Calculations on AgAlSiSe4 (space group I-4) (+1% uniaxial strain along [001]) with DFT (PBEsol) yield a lowest ω<sub>opt</sub>(Γ) (< 0 if imaginary) of 51.99 cm-1, an ε<sub>∞</sub> (isotropic average) of 7.587, a n<sub>∞</sub> (orientational average) of 2.755 and a double refraction (n<sub>e</sub> − n<sub>o</sub>) of -0.027. Calculations on ScIn3S6 (space group R3) with SevenNet-l3i5 (machine-learned potential) yield a lowest ω<sub>opt</sub>(Γ) (< 0 if imaginary) of 54.09 cm-1. Calculations on Ga4N3Sb (space group P3m1) (on the lattice of Ga4N3As) with GFN1-xTB (tight binding) yield a lowest ω<sub>opt</sub>(Γ) (< 0 if imaginary) of -33.51 cm-1. With r2SCAN meta-GGA, we obtain for YPb<sub>2</sub> (space group #63) a lowest ω<sub>opt</sub>(Γ) (< 0 if imaginary) of 33.58 cm-1.